Calculated properties

Ti₂VAlN₂ (space group No. 44); DFT-LDA (remark: doubtful: it includes the strain energy of another functional's geometry); formation energy from the elements: -1.20 eV/atom
Ag₂MgSnS₄ (space group No. 111), p-type carriers; r²SCAN+SOC (remark: The undoped crystal's own electrons and holes change the coefficient by 10 μV/K or more up to 10¹⁹ per cm³ at 900 K, and the second set's often at heavier doping and lower temperature too. Those values hang on the gap, and on giving electrons and holes the same relaxation time. r2SCAN usually makes a gap too narrow. HSE06 gives these bands a gap of 1.58 eV); max. power factor/τ (Seebeck magnitude ≥ 100 μV/K, T = 300 K): 15 ×10¹⁰ W/(m K² s)